First-principles data

Within r²SCAN+rVV10, Y₄SbTe₂Se (space group P2/m) is found to have an elastic stiffness constant C11 of 119 GPa, an elastic stiffness constant C12 of 37.4 GPa, an elastic stiffness constant C13 of 53.6 GPa, an elastic stiffness constant C22 of 118 GPa, an elastic stiffness constant C23 of 55.0 GPa and an elastic stiffness constant C33 of 100 GPa.
BaMo(PO₄)₂ (space group P3̄) was studied in r²SCAN+U, where its elastic stiffness constant C15 equals -0.4 GPa.
Y₃Se₂S₂ (space group C2/m) was studied in r²SCAN+rVV10, where its elastic stiffness constant C11 equals 85.0 GPa, its elastic stiffness constant C12 equals 42.0 GPa, its elastic stiffness constant C13 equals 34.8 GPa, its elastic stiffness constant C22 equals 118 GPa, its elastic stiffness constant C23 equals 23.3 GPa and its elastic stiffness constant C33 equals 114 GPa.
Rb₂NaIrCl₆ (space group P3̄m1) was studied in r²SCAN+rVV10, where its elastic stiffness constant C11 equals 37.1 GPa, its elastic stiffness constant C12 equals 10.9 GPa, its elastic stiffness constant C13 equals 2.9 GPa, its elastic stiffness constant C33 equals 21.9 GPa, its elastic stiffness constant C44 equals 2.7 GPa and its elastic stiffness constant C14 equals 1.6 GPa.
Within r2SCAN, Y3MgIr2 (space group P4/mmm) is found to have an elastic stiffness constant C11 of 117 GPa, an elastic stiffness constant C12 of 93.4 GPa, an elastic stiffness constant C13 of 57.2 GPa, an elastic stiffness constant C33 of 72.8 GPa, an elastic stiffness constant C44 of 46.4 GPa and an elastic stiffness constant C66 of 38.0 GPa.
Zn₃Ga₂Cr₁₂S₂₄ (space group I4̄m2) was studied in r2SCAN, where its elastic stiffness constant C11 equals 152 GPa, its elastic stiffness constant C12 equals 45.4 GPa, its elastic stiffness constant C13 equals 62.4 GPa, its elastic stiffness constant C33 equals 130 GPa, its elastic stiffness constant C44 equals 49.8 GPa and its elastic stiffness constant C66 equals 34.6 GPa.
Within r²SCAN+rVV10, Sb₂Te₅ (space group C2/m) is found to have an elastic stiffness constant C44 of 19.8 GPa, an elastic stiffness constant C55 of 4.1 GPa, an elastic stiffness constant C66 of 5.5 GPa, an elastic stiffness constant C15 of 0.8 GPa, an elastic stiffness constant C25 of -7.4 GPa and an elastic stiffness constant C35 of -5.8 GPa.
Within r2SCAN, Sc₇Au₃N₂ (space group Cmmm) is found to have an elastic stiffness constant C44 of 70.5 GPa, an elastic stiffness constant C55 of 74.0 GPa and an elastic stiffness constant C66 of 85.2 GPa.
Within r2SCAN, Y₃Mg₂Pd₃In (space group Amm2) is found to have an elastic stiffness constant C44 of 29.3 GPa, an elastic stiffness constant C55 of 32.3 GPa and an elastic stiffness constant C66 of 35.3 GPa.
Within r2SCAN, La2NiSn4 (space group Amm2) is found to have an elastic stiffness constant C44 of 39.4 GPa, an elastic stiffness constant C55 of 43.8 GPa and an elastic stiffness constant C66 of 47.2 GPa.
Within r2SCAN, Y₂MoRu₃ (space group R3̄m) is found to have an elastic stiffness constant C11 of 236 GPa, an elastic stiffness constant C12 of 127 GPa, an elastic stiffness constant C13 of 121 GPa, an elastic stiffness constant C33 of 281 GPa, an elastic stiffness constant C44 of 33.5 GPa and an elastic stiffness constant C14 of 6.2 GPa.
CaNiGeH (space group P4/nmm) was studied in r2SCAN, where its elastic stiffness constant C11 equals 127 GPa, its elastic stiffness constant C12 equals 26.0 GPa, its elastic stiffness constant C13 equals 40.6 GPa, its elastic stiffness constant C33 equals 69.5 GPa, its elastic stiffness constant C44 equals 45.5 GPa and its elastic stiffness constant C66 equals 28.1 GPa.
CrMnB₄ (space group P6/mmm) was studied in r2SCAN, where its elastic stiffness constant C11 equals 579 GPa, its elastic stiffness constant C12 equals 124 GPa, its elastic stiffness constant C13 equals 63.9 GPa, its elastic stiffness constant C33 equals 319 GPa and its elastic stiffness constant C44 equals 138 GPa.
Ca₇Ge₃N₂ (space group Cmmm) was studied in r2SCAN, where its elastic stiffness constant C44 equals 37.5 GPa, its elastic stiffness constant C55 equals 43.2 GPa and its elastic stiffness constant C66 equals 31.5 GPa.
Within r2SCAN, EuB₂S₄ (space group P2₁/c) is found to have an elastic stiffness constant C44 of 28.6 GPa, an elastic stiffness constant C55 of 28.4 GPa, an elastic stiffness constant C66 of 29.4 GPa, an elastic stiffness constant C15 of -4.4 GPa, an elastic stiffness constant C25 of -2.0 GPa and an elastic stiffness constant C35 of -20.1 GPa.
BaP4Te2 (space group Pnma) was studied in r²SCAN+rVV10, where its elastic stiffness constant C11 equals 63.6 GPa, its elastic stiffness constant C12 equals 16.0 GPa, its elastic stiffness constant C13 equals 18.6 GPa, its elastic stiffness constant C22 equals 122 GPa, its elastic stiffness constant C23 equals 15.5 GPa and its elastic stiffness constant C33 equals 49.4 GPa.
PtAsP (space group P2₁3) was studied in r2SCAN, where its elastic stiffness constant C11 equals 381 GPa, its elastic stiffness constant C12 equals 66.5 GPa and its elastic stiffness constant C44 equals 93.0 GPa.
C7H10FN3O3S (space group P-1) was studied in r²SCAN+rVV10, where its elastic stiffness constant C11 equals 26.3 GPa, its elastic stiffness constant C12 equals 21.4 GPa, its elastic stiffness constant C13 equals 6.2 GPa, its elastic stiffness constant C22 equals 38.4 GPa, its elastic stiffness constant C23 equals 7.6 GPa and its elastic stiffness constant C33 equals 19.9 GPa.
molybdomenite (lead(II) selenite) was studied in r2SCAN, where its elastic stiffness constant C46 equals 11.1 GPa.
Within r2SCAN, TiCoSn (space group Pnma) is found to have an elastic stiffness constant C44 of 59.6 GPa, an elastic stiffness constant C55 of 76.2 GPa and an elastic stiffness constant C66 of 56.6 GPa.
TiGeVO₆ (space group P4₂nm) was studied in r²SCAN+U, where its elastic stiffness constant C11 equals 303 GPa, its elastic stiffness constant C12 equals 177 GPa, its elastic stiffness constant C13 equals 170 GPa, its elastic stiffness constant C33 equals 483 GPa, its elastic stiffness constant C44 equals 135 GPa and its elastic stiffness constant C66 equals 246 GPa.
C₁₄H₁₂N₂O₂ (space group Pc) was studied in r²SCAN+rVV10, where its elastic stiffness constant C11 equals 24.2 GPa, its elastic stiffness constant C12 equals 8.0 GPa, its elastic stiffness constant C13 equals 8.5 GPa, its elastic stiffness constant C22 equals 14.5 GPa, its elastic stiffness constant C23 equals 10.9 GPa and its elastic stiffness constant C33 equals 18.5 GPa.
Within r2SCAN, LaPd₃Au₂ (space group P6/mmm) is found to have an elastic stiffness constant C11 of 194 GPa, an elastic stiffness constant C12 of 99.9 GPa, an elastic stiffness constant C13 of 92.1 GPa, an elastic stiffness constant C33 of 252 GPa and an elastic stiffness constant C44 of 43.0 GPa.
ScV2B6 (space group P6/mmm) was studied in r2SCAN, where its elastic stiffness constant C11 equals 639 GPa, its elastic stiffness constant C12 equals 64.4 GPa, its elastic stiffness constant C13 equals 90.1 GPa, its elastic stiffness constant C33 equals 311 GPa and its elastic stiffness constant C44 equals 225 GPa.